First-principles data

Calculations on La2MnPd4As3 [P-4m2] with r2SCAN (remark: metallic, and in good metals electrons carry most of the heat) yield a bulk over shear modulus of 3.38, a longitudinal sound speed of 4.27 km/s, a transverse sound speed of 1.97 km/s, a mean sound speed of 2.22 km/s, a Debye temperature of 245 K and a minimum lattice thermal conductivity of 0.63 W/(m K).
Calculations on the (001) orthorhombic Pb2CdTe3 surface [Immm] (13.2 Å film) with PBEsol yield a computed smallest direct gap of 0.560 eV.
With HSE06, we obtain for monoclinic Sr2CaPaO6 [P2_1/c] a computed least direct gap of 0.55 eV.
Calculations on C13H18N4O3S [P-1] with r2SCAN+rVV10 yield an energy above hull of 192 meV/atom, a cohesive energy of 4.66 eV/atom and a density of 1.45 g/cm³.